With r²SCAN, we obtain for Pt2GaBi (space group P2_1/m) a states at the Fermi level per eV per atom of its element (Pt 5d) of 0.31, a states at the Fermi level per eV per atom of its element (Ga 4s) of 0.091, a states at the Fermi level per eV per atom of its element (Ga 4p) of 0.27, a states at the Fermi level per eV per atom of its element (Bi 6s) of 0.067 and a states at the Fermi level per eV per atom of its element (Bi 6p) of 0.50.
Calculations on Gd4Ni2Zn3 (space group P2/m) with r²SCAN yield a states at the Fermi level per eV per atom of its element (Gd 5d) of 0.74, a states at the Fermi level per eV per atom of its element (Gd 4f) of 0.039, a states at the Fermi level per eV per atom of its element (Ni 3d) of 0.28 and a states at the Fermi level per eV per atom of its element (Zn 3d) of 0.008.
With r²SCAN, we obtain for ScPd3In2 (space group P-3m1) a states at the Fermi level per eV per atom of its element (Sc 3d) of 0.65, a states at the Fermi level per eV per atom of its element (Pd 4d) of 0.22, a states at the Fermi level per eV per atom of its element (In 5s) of 0.062 and a states at the Fermi level per eV per atom of its element (In 5p) of 0.43.
With r²SCAN, we obtain for Zr4FeRh3 (space group P4/mmm) a states at the Fermi level per eV per atom of its element (Zr 4d) of 0.61, a states at the Fermi level per eV per atom of its element (Fe 3d) of 0.44 and a states at the Fermi level per eV per atom of its element (Rh 4d) of 0.53.